First-principles data

DFT-r2SCAN run on Y2Rh5Ga2Sb (P4/mbm) (remark: metallic, and in good metals electrons carry most of the heat) finished: Pugh's ductility index (B/G) = 2.56, longitudinal elastic wave velocity (v_l) = 5.04 km s⁻¹, transverse wave speed c_T = 2.55 km s⁻¹, Debye sound velocity v_D = 2.86 km s⁻¹, T_D = 331 K, amorphous limit of the lattice thermal conductivity = 0.85 W/(m K)
DFT-r2SCAN run on cubic CrCoRuGe (No. 216) (remark: metallic, and in good metals electrons carry most of the heat) finished: Pugh's ductility index (B/G) = 3.18, longitudinal elastic wave velocity (v_l) = 5.83 km s⁻¹, transverse wave speed c_T = 2.74 km s⁻¹, Debye sound velocity v_D = 3.09 km s⁻¹, T_D = 396 K, amorphous limit of the lattice thermal conductivity = 1.2 W/(m K)
DFT-r2SCAN run on orthorhombic Nd2Cu2O5 (No. 55) finished: Pugh's ductility index (B/G) = 2.35, longitudinal elastic wave velocity (v_l) = 5.46 km s⁻¹, transverse wave speed c_T = 2.85 km s⁻¹, Debye sound velocity v_D = 3.19 km s⁻¹, T_D = 415 K, amorphous limit of the lattice thermal conductivity = 1.2 W/(m K)
DFT-r2SCAN run on monoclinic Sm3Si2O6Cl5 (No. 12) finished: Pugh's ductility index (B/G) = 1.85, longitudinal elastic wave velocity (v_l) = 4.74 km s⁻¹, transverse wave speed c_T = 2.65 km s⁻¹, Debye sound velocity v_D = 2.95 km s⁻¹, T_D = 322 K, amorphous limit of the lattice thermal conductivity = 0.75 W/(m K)
r2SCAN+rVV10 run on orthorhombic BaSnOTe (No. 62) finished: Pugh's ductility index (B/G) = 1.84, longitudinal elastic wave velocity (v_l) = 3.24 km s⁻¹, transverse wave speed c_T = 1.82 km s⁻¹, Debye sound velocity v_D = 2.02 km s⁻¹, T_D = 198 K, amorphous limit of the lattice thermal conductivity = 0.42 W/(m K)
DFT-r2SCAN run on orthorhombic Y3RhPd2In2Sn (No. 38) (remark: metallic, and in good metals electrons carry most of the heat) finished: Pugh's ductility index (B/G) = 2.83, longitudinal elastic wave velocity (v_l) = 4.30 km s⁻¹, transverse wave speed c_T = 2.11 km s⁻¹, Debye sound velocity v_D = 2.37 km s⁻¹, T_D = 254 K, amorphous limit of the lattice thermal conductivity = 0.61 W/(m K)
r2SCAN+U run on CoTa2O6 (P321) finished: Pugh's ductility index (B/G) = 2.12, longitudinal elastic wave velocity (v_l) = 6.50 km s⁻¹, transverse wave speed c_T = 3.49 km s⁻¹, Debye sound velocity v_D = 3.90 km s⁻¹, T_D = 521 K, amorphous limit of the lattice thermal conductivity = 1.5 W/(m K)
DFT-r2SCAN run on trigonal Sr2Zn2O2TeSe (No. 156) finished: Pugh's ductility index (B/G) = 1.96, longitudinal elastic wave velocity (v_l) = 4.30 km s⁻¹, transverse wave speed c_T = 2.37 km s⁻¹, Debye sound velocity v_D = 2.64 km s⁻¹, T_D = 281 K, amorphous limit of the lattice thermal conductivity = 0.64 W/(m K)
DFT-r2SCAN run on tetragonal Mg8CuZn4 (No. 87) (remark: metallic, and in good metals electrons carry most of the heat) finished: Pugh's ductility index (B/G) = 2.38, longitudinal elastic wave velocity (v_l) = 4.66 km s⁻¹, transverse wave speed c_T = 2.42 km s⁻¹, Debye sound velocity v_D = 2.71 km s⁻¹, T_D = 304 K, amorphous limit of the lattice thermal conductivity = 0.75 W/(m K)
DFT-r2SCAN run on tetragonal SrCaRuO4 (No. 107) (remark: metallic, and in good metals electrons carry most of the heat) finished: Pugh's ductility index (B/G) = 2.06, longitudinal elastic wave velocity (v_l) = 6.89 km s⁻¹, transverse wave speed c_T = 3.74 km s⁻¹, Debye sound velocity v_D = 4.17 km s⁻¹, T_D = 526 K, amorphous limit of the lattice thermal conductivity = 1.4 W/(m K)
DFT-r2SCAN run on La2Hf2O5S2 (I4/mmm) finished: Pugh's ductility index (B/G) = 2.29, longitudinal elastic wave velocity (v_l) = 5.59 km s⁻¹, transverse wave speed c_T = 2.94 km s⁻¹, Debye sound velocity v_D = 3.29 km s⁻¹, T_D = 375 K, amorphous limit of the lattice thermal conductivity = 0.94 W/(m K)
DFT-r2SCAN run on tetragonal KCuO (No. 139) finished: Pugh's ductility index (B/G) = 2.32, longitudinal elastic wave velocity (v_l) = 4.08 km s⁻¹, transverse wave speed c_T = 2.13 km s⁻¹, Debye sound velocity v_D = 2.39 km s⁻¹, T_D = 264 K, amorphous limit of the lattice thermal conductivity = 0.64 W/(m K)
DFT-r2SCAN run on cubic Ca2NF (No. 227) finished: Pugh's ductility index (B/G) = 1.53, longitudinal elastic wave velocity (v_l) = 6.82 km s⁻¹, transverse wave speed c_T = 4.03 km s⁻¹, Debye sound velocity v_D = 4.46 km s⁻¹, T_D = 535 K, amorphous limit of the lattice thermal conductivity = 1.3 W/(m K)
r2SCAN+rVV10 run on GaSiSe (R-3m) finished: Pugh's ductility index (B/G) = 1.57, longitudinal elastic wave velocity (v_l) = 4.21 km s⁻¹, transverse wave speed c_T = 2.47 km s⁻¹, Debye sound velocity v_D = 2.74 km s⁻¹, T_D = 286 K, amorphous limit of the lattice thermal conductivity = 0.63 W/(m K)
DFT-r2SCAN run on hexagonal MoGaAl4 (No. 182) (remark: metallic, and in good metals electrons carry most of the heat) finished: Pugh's ductility index (B/G) = 1.29, longitudinal elastic wave velocity (v_l) = 7.31 km s⁻¹, transverse wave speed c_T = 4.52 km s⁻¹, Debye sound velocity v_D = 4.98 km s⁻¹, T_D = 599 K, amorphous limit of the lattice thermal conductivity = 1.5 W/(m K)
r2SCAN+rVV10 run on GaPSe4 (C2/c) finished: Pugh's ductility index (B/G) = 2.00, longitudinal elastic wave velocity (v_l) = 2.47 km s⁻¹, transverse wave speed c_T = 1.35 km s⁻¹, Debye sound velocity v_D = 1.51 km s⁻¹, T_D = 148 K, amorphous limit of the lattice thermal conductivity = 0.31 W/(m K)
DFT-r2SCAN run on tetragonal PdCuAg (No. 107) (remark: metallic, and in good metals electrons carry most of the heat) finished: Pugh's ductility index (B/G) = 3.63, longitudinal elastic wave velocity (v_l) = 4.31 km s⁻¹, transverse wave speed c_T = 1.93 km s⁻¹, Debye sound velocity v_D = 2.18 km s⁻¹, T_D = 266 K, amorphous limit of the lattice thermal conductivity = 0.76 W/(m K)
DFT-r2SCAN run on PtScF6 (P-1) finished: Pugh's ductility index (B/G) = 1.20, longitudinal elastic wave velocity (v_l) = 3.11 km s⁻¹, transverse wave speed c_T = 1.95 km s⁻¹, Debye sound velocity v_D = 2.15 km s⁻¹, T_D = 266 K, amorphous limit of the lattice thermal conductivity = 0.68 W/(m K)
DFT-r2SCAN run on cubic Mn5Co24 (No. 217) (remark: metallic, and in good metals electrons carry most of the heat) finished: Pugh's ductility index (B/G) = 2.78, longitudinal elastic wave velocity (v_l) = 5.78 km s⁻¹, transverse wave speed c_T = 2.85 km s⁻¹, Debye sound velocity v_D = 3.20 km s⁻¹, T_D = 424 K, amorphous limit of the lattice thermal conductivity = 1.3 W/(m K)
r2SCAN+rVV10 run on hexagonal Ba3WN3 (No. 176) (remark: metallic, and in good metals electrons carry most of the heat) finished: Pugh's ductility index (B/G) = 1.92, longitudinal elastic wave velocity (v_l) = 3.63 km s⁻¹, transverse wave speed c_T = 2.01 km s⁻¹, Debye sound velocity v_D = 2.24 km s⁻¹, T_D = 231 K, amorphous limit of the lattice thermal conductivity = 0.51 W/(m K)
DFT-r2SCAN run on monoclinic Sr2In2Sn3 (No. 12) (remark: metallic, and in good metals electrons carry most of the heat) finished: Pugh's ductility index (B/G) = 1.83, longitudinal elastic wave velocity (v_l) = 3.39 km s⁻¹, transverse wave speed c_T = 1.91 km s⁻¹, Debye sound velocity v_D = 2.12 km s⁻¹, T_D = 203 K, amorphous limit of the lattice thermal conductivity = 0.41 W/(m K)
DFT-r2SCAN run on monoclinic LaIn3S6 (No. 11) finished: Pugh's ductility index (B/G) = 2.43, longitudinal elastic wave velocity (v_l) = 4.60 km s⁻¹, transverse wave speed c_T = 2.37 km s⁻¹, Debye sound velocity v_D = 2.66 km s⁻¹, T_D = 280 K, amorphous limit of the lattice thermal conductivity = 0.65 W/(m K)
DFT-r2SCAN run on rhombohedral CuZnSe2 (No. 160) (remark: metallic, and in good metals electrons carry most of the heat) finished: Pugh's ductility index (B/G) = 3.14, longitudinal elastic wave velocity (v_l) = 4.22 km s⁻¹, transverse wave speed c_T = 1.99 km s⁻¹, Debye sound velocity v_D = 2.24 km s⁻¹, T_D = 241 K, amorphous limit of the lattice thermal conductivity = 0.59 W/(m K)
DFT-r2SCAN run on tetragonal CuAgAu6 (No. 123) (remark: metallic, and in good metals electrons carry most of the heat) finished: Pugh's ductility index (B/G) = 6.37, longitudinal elastic wave velocity (v_l) = 3.26 km s⁻¹, transverse wave speed c_T = 1.17 km s⁻¹, Debye sound velocity v_D = 1.33 km s⁻¹, T_D = 155 K, amorphous limit of the lattice thermal conductivity = 0.48 W/(m K)
DFT-r2SCAN run on triclinic PbBiO(PO4) (No. 2) finished: Pugh's ductility index (B/G) = 1.69, longitudinal elastic wave velocity (v_l) = 3.35 km s⁻¹, transverse wave speed c_T = 1.93 km s⁻¹, Debye sound velocity v_D = 2.14 km s⁻¹, T_D = 257 K, amorphous limit of the lattice thermal conductivity = 0.65 W/(m K)
r2SCAN+rVV10 run on monoclinic BaTe2 (No. 15) finished: Pugh's ductility index (B/G) = 2.48, longitudinal elastic wave velocity (v_l) = 2.83 km s⁻¹, transverse wave speed c_T = 1.45 km s⁻¹, Debye sound velocity v_D = 1.62 km s⁻¹, T_D = 141 K, amorphous limit of the lattice thermal conductivity = 0.27 W/(m K)
DFT-r2SCAN run on rhombohedral Rh2IrPd (No. 166) (remark: metallic, and in good metals electrons carry most of the heat) finished: Pugh's ductility index (B/G) = 2.02, longitudinal elastic wave velocity (v_l) = 5.52 km s⁻¹, transverse wave speed c_T = 3.02 km s⁻¹, Debye sound velocity v_D = 3.37 km s⁻¹, T_D = 415 K, amorphous limit of the lattice thermal conductivity = 1.1 W/(m K)
DFT-r2SCAN run on tetragonal V2AuSn (No. 139) (remark: metallic, and in good metals electrons carry most of the heat) finished: Pugh's ductility index (B/G) = 2.20, longitudinal elastic wave velocity (v_l) = 4.44 km s⁻¹, transverse wave speed c_T = 2.36 km s⁻¹, Debye sound velocity v_D = 2.64 km s⁻¹, T_D = 306 K, amorphous limit of the lattice thermal conductivity = 0.78 W/(m K)
DFT-r2SCAN run on BaPd6Ge4 (P-6m2) (remark: metallic, and in good metals electrons carry most of the heat) finished: Pugh's ductility index (B/G) = 3.45, longitudinal elastic wave velocity (v_l) = 4.37 km s⁻¹, transverse wave speed c_T = 2.00 km s⁻¹, Debye sound velocity v_D = 2.25 km s⁻¹, T_D = 259 K, amorphous limit of the lattice thermal conductivity = 0.70 W/(m K)
DFT-r2SCAN run on cubic Sr4ScTi3O12 (No. 229) (remark: metallic, and in good metals electrons carry most of the heat) finished: Pugh's ductility index (B/G) = 1.63, longitudinal elastic wave velocity (v_l) = 8.00 km s⁻¹, transverse wave speed c_T = 4.64 km s⁻¹, Debye sound velocity v_D = 5.15 km s⁻¹, T_D = 663 K, amorphous limit of the lattice thermal conductivity = 1.8 W/(m K)
DFT-r2SCAN run on tetragonal Sr6AuZn (No. 139) (remark: metallic, and in good metals electrons carry most of the heat) finished: Pugh's ductility index (B/G) = 1.67, longitudinal elastic wave velocity (v_l) = 2.94 km s⁻¹, transverse wave speed c_T = 1.70 km s⁻¹, Debye sound velocity v_D = 1.89 km s⁻¹, T_D = 163 K, amorphous limit of the lattice thermal conductivity = 0.30 W/(m K)
r2SCAN+rVV10 run on C8H24Cl2CuN4O8 (P-1) finished: Pugh's ductility index (B/G) = 2.26, longitudinal elastic wave velocity (v_l) = 3.66 km s⁻¹, transverse wave speed c_T = 1.93 km s⁻¹, Debye sound velocity v_D = 2.16 km s⁻¹, T_D = 316 K, amorphous limit of the lattice thermal conductivity = 1.0 W/(m K)